Calculated properties

When BeTi2O2(AsO4)2 (Fdd2) is calculated with r2SCAN, the unit cell volume (120 atoms) is 1451 Å³. When CaBe4CN2 (P4/mmm) is calculated with r2SCAN, the unit cell volume (8 atoms) is 64.80 Å³. We ran r2SCAN on TaNbCuAl3 (R3m, No. 160) and found that its unit cell volume (hexagonal axes, 18 atoms) is 269.3 Å³. We ran PET-OMat-S (machine-learned potential) on MgYFe4 (F-43m, No. 216) and found that its unit cell volume (Z = 4) is 354.9 Å³ and its volume per atom is 14.79 Å³. We ran PBEsol on Co2NiAl5 (I4mm, No. 107) and found that its unit cell volume (Z = 2) is 198.6 Å³. We ran PBEsol on LuYOsMg (F-43m, No. 216) and found that its unit cell volume is 330.4 Å³, its number of atoms in the cell is 16 and its volume per atom is 20.65 Å³. When Mg2Ga2O5 (Pbam, No. 55) is calculated with r2SCAN, the unit cell volume (Z = 4) is 342.0 Å³. When SrZnGeS4 (I-4) is calculated with HSE06, the unit cell volume is 336.7 Å³ and the number of atoms in the cell is 14. When Cs3Y2HfS6 (C2/m, No. 12) is calculated with r²SCAN+rVV10, the unit cell volume is 649.4 Å³ and the number of formula units Z is 2. When LaMgCu2 (R-3m, No. 166) is calculated with r2SCAN, the unit cell volume (hexagonal axes, 12 atoms) is 251.0 Å³ and the volume per atom is 20.92 Å³. We ran PBEsol on YPS (Pnma, No. 62) and found that its unit cell volume is 226.5 Å³ and its number of formula units Z is 4. When NiPtO3 (Pna21, No. 33) is calculated with r²SCAN+U, the unit cell volume (Z = 4) is 201.8 Å³. When Bi2Ge3O9 (P63/m, No. 176) is calculated with r2SCAN, the unit cell volume (Z = 2) is 422.0 Å³. When Rh2NiPtPb8 (P422, No. 89) is calculated with PBE, the unit cell volume (Z = 1) is 277.5 Å³ and the volume per atom is 23.12 Å³. We ran r2SCAN on CsHg2TlTe3Se (P1, No. 1) and found that its unit cell volume (8 atoms) is 325.7 Å³. When rock-salt CaSe (Fm-3m) is calculated with LDA+SOC, the unit cell volume (8 atoms) is 195.4 Å³. We ran HSE06 on TaAs (tantalum monoarsenide) (I41md, No. 109) and found that its unit cell volume (8 atoms) is 137.5 Å³. We ran LDA on Y2CuAgSn (Amm2, No. 38) and found that its unit cell volume is 210.8 Å³ and its number of atoms in the cell is 10. We ran r²SCAN+rVV10 on L21 Fe2TaAl and found that its unit cell volume is 200.3 Å³ and its number of formula units Z is 4. We ran r²SCAN+rVV10 on Cs2CuSe2 (C2/m, No. 12) and found that its unit cell volume is 666.0 Å³ and its number of atoms in the cell is 20. We ran PET-OMAD-S (machine-learned potential) on BaSc2S2Se2 (Cccm, No. 66) and found that its unit cell volume (28 atoms) is 812.0 Å³ and its volume per atom is 29.00 Å³. When WO2F (I4/mcm, No. 140) is calculated with PBE0, the unit cell volume (16 atoms) is 233.6 Å³ and the volume per atom is 14.60 Å³. When Zr2SnO6 (P21/c) is calculated with r²SCAN+rVV10, the unit cell volume (72 atoms) is 851.8 Å³. We ran r2SCAN on InRhIrO6 (P-31c, No. 163) and found that its unit cell volume (Z = 2) is 207.5 Å³ and its volume per atom is 11.53 Å³. We ran PBEsol on CaBr2 (calcium dibromide) (Fm-3m, No. 225) and found that its unit cell volume is 349.7 Å³ and its number of atoms in the cell is 12. When In2CrF5 (P-1, No. 2) is calculated with r²SCAN+U+rVV10, the unit cell volume is 243.8 Å³ and the number of atoms in the cell is 16. When MgPNS2 (P212121) is calculated with r²SCAN+rVV10, the unit cell volume is 363.8 Å³ and the number of atoms in the cell is 20. When V2CGe MAX phase is calculated with HSE06, the unit cell volume (8 atoms) is 91.77 Å³ and the volume per atom is 11.47 Å³. We ran LDA on CsNaPdH2 (I4mm, No. 107) and found that its unit cell volume is 201.5 Å³ and its number of atoms in the cell is 10. When Ba2Pt4Si (R3m, No. 160) is calculated with r2SCAN, the unit cell volume (hexagonal axes) is 501.1 Å³ and the number of formula units Z is 3. We ran SCAN on BaSrHfPbO6 (F-43m, No. 216) and found that its unit cell volume (40 atoms) is 586.2 Å³. When InGa2Al3As6 (Cm, No. 8) is calculated with PBEsol, the unit cell volume (24 atoms) is 566.3 Å³ and the volume per atom is 23.60 Å³.